Calculated properties

compound	space group	functional	n(Ba 5p) per atom summed over filled states	normalized first moment of the occupied Ba 5p projected density of states about EF [eV]	n(La 5d) per atom summed over filled states	normalized first moment of the occupied La 5d projected density of states about EF [eV]	n(La 4f) per atom summed over filled states	normalized first moment of the occupied La 4f projected density of states about EF [eV]
BaLa2Ni9	R-3m, #166	r²SCAN	5.8	-13.05	2.6	-2.77	0.3	-1.82